actinium ruthenium silicide AcRu2Si2 (No. 139) by r2SCAN meta-GGA => volume 19 Å³ per atom
TbPtBi intermetallic (No. 186) by r2SCAN meta-GGA => formation energy -1.0 eV per atom
Ag3Rh intermetallic (No. 221) by SCAN => density of states within about 0.4 eV of the Fermi level 0.701 states/eV per atom, energy of mixing from Rh and Ag in the Fm-3m structure 246.6 meV/atom
KSeCN (No. 160) by HSE06 hybrid DFT => calculated least direct gap 5.22 eV
SbGaSe2Te (No. 12), atomically thin sheet, 1L by vdW-DF-C09 => cleavage energy 0.4 J/m²
Tl2CdBrCl3 (No. 40) by GGA-PBE => formation energy -1.0 eV per atom
thallium strontium iron oxide TlSr3Fe2O8 (No. 25) by r2SCAN meta-GGA => largest atomic moment 3.35 μB, magnetisation 0.00 T, size of the spin polarisation at Fermi level 0.0 %, lead of parallel spins over the best other order -127 meV per magnetic atom
defect chalcopyrite CdGa2Se4 (I-4) by PET-OMAD-S (machine-learned potential) => elastic constant C44 28.68 GPa, Poisson's ratio (Hill average) 0.263, longitudinal speed of sound in a polycrystal 3.410 km/s, transverse speed of sound in a polycrystal 1.933 km/s, elastic Debye temperature 218.0 K
CaMg2Bi2 intermetallic (No. 164) by GW (G₀W₀@PBEsol) => calculated band gap 1.0 eV
barium copper gold oxide BaCuAuO4 (No. 12) by r2SCAN meta-GGA => magnetic moment 0.0 μB per atom
strontium copper silicide SrCuSi (No. 187) by r2SCAN meta-GGA => width of the clear window above the lowest plasmon 0.00 eV, width of the hyperbolic range of photon energy 0.63 eV, chroma C* 10, lightness L* 86, redness a* -4, yellowness b* 8
HfZrN (P3m1) by GGA-PBEsol => density 10.07 g/cm³, states at Fermi level 1.05 per eV per atom
ordered As2Te1.5S1.5 (No. 4) by an optimally tuned hybrid (PBE-based, with a spin-orbit correction) => calculated excess of the least direct gap over the band gap, by the optimally tuned hybrid 0.11 eV
CdZnS2 (P-4m2), at 1 GPa by HSE06@PBE => calculated smallest direct gap 2.564 eV
ordered NbI3.5Cl0.5 (No. 9) by r2SCAN+D4 => volume 36 Å³ per atom
cesium lithium fluoride CsLi2F3 (No. 36) by DD-r2SCANH with spin-orbit coupling => excess of the least direct gap over the band gap by DD-r2SCANH 0.00 eV
rhombohedral Al4C3 by GLLB-SC => hole mass (harmonic mean over directions) 0.787 m_e
Mg3Zn3S5Se (P3m1), neutral Zn vacancy (site 2 of 3), 48-atom cell by DFT-LDA (remark: doubtful: the moment doesn't fit the electron count, so bands are partly filled on this k-mesh) => net spin moment of the cell 1.647 μB, largest spin moment on one atom 0.413 μB
Li3LuF6 (R3) by r2SCAN+rVV10 => static dielectric constant 8
yttrium palladium arsenide YPdAs (No. 62) by r2SCAN meta-GGA => magnetic moment 0.0 μB per atom
ZrC2N2S3 (No. 2) by a learned potential, which relaxed it where DFT didn't => volume, as a learned potential alone relaxes it 21.64 Å³ per atom, formation energy, as a learned potential alone relaxes it -0.311 eV per atom, energy above rivals, as a learned potential alone relaxes it 412 meV per atom
natroxalate (Na2C2O4) by r2SCAN+rVV10 => density 2.45 g/cm³, energy above competing phases 19 meV/atom, cohesive energy 5.31 eV/atom
H3AlO3 (P212121), +1% biaxial strain in the (001) plane by GGA-PBE (remark: doubtful) => hole mass (harmonic mean over directions) 2.673 m_e
MgBeSi2N4 (No. 7) by DD-r2SCANH => calculated band gap 7.4 eV
sodium nickel oxide NaNi2O4 (No. 12), double counting: following, kelvin: 600 by PBEsol+DMFT at 600 K, paramagnetic => paramagnet's gap by DMFT 0.0 eV, mass enhancement by DMFT 1.9, electronic heat capacity coefficient γ by DMFT, per formula unit 41.2 mJ/(mol K²), paramagnet's largest lasting local moment along one axis by DMFT 0.5 μB, largest instantaneous local moment along one axis by DMFT 1.27 μB
In2AlN3 (P-3m1), +1.2% uniaxial strain along [0001] by GGA-PBEsol => electron effective mass 0.13 electron masses
orthorhombic SnSe (No. 62) by r2SCAN+rVV10 => density 6.04 g/cm³, energy above competing phases -92 meV/atom, cohesive energy 3.56 eV/atom; vs expt.: density 6.179 g/cm³ (orthorhombic, 300 K), cohesive energy 619 kJ/mol, or 3.21 eV per atom (heats of formation)
GaBPSb (P3m1) by MACE-MPA-0+D3(BJ) (machine-learned potential) => volume 19 Å³ per atom
yttrium silver sulfide YAgS2 (No. 109) by r2SCAN meta-GGA => electronic permittivity 6.84, lowest optical vibration 7 cm⁻¹, highest vibration at Γ, with the longitudinal shift 345 cm⁻¹, frequency of Ag in step with its own copies 48 cm⁻¹
NiRuAl2 intermetallic (No. 123) by PET-OMat-S (machine-learned potential) => lowest optical phonon at the zone centre (negative if imaginary) 160.7 cm⁻¹
Zr2Ag intermetallic (No. 139) by r2SCAN meta-GGA => density 7.55 g/cm³, energy above competing phases -16 meV/atom, cohesive energy 4.85 eV/atom, states at Fermi level 0.53 per eV per atom
Pb6O(BO3)3F (No. 57) by HSE06 hybrid DFT => calculated least direct gap 3.85 eV